BaFe2Se3 (Pmc2_1) was studied in r2SCAN+rVV10 and PBEsol+U, where its maximum longitudinal piezoelectric coefficient e33* equals 0.27 C m⁻², its maximum d33 over all directions equals 7.3 pC/N, its largest piezoelectric shear constant d equals 7.1 pC/N, its magnitude of the piezoelectric charge constant under hydrostatic pressure equals 4.0 pC/N, its longitudinal piezoelectric g constant maximised over direction equals 39.5 mV m/N and its maximum k_t² equals 0.8 %.